orthorhombic AgCd₂GaPo₄ [Pmn2₁] by DFT (r2SCAN) => ρ_calc 7.09 g/cm^3, energy relative to competing phases 22 meV/atom, cohesion energy 2.31 eV/atom, N(EF) 0.00 per eV per atom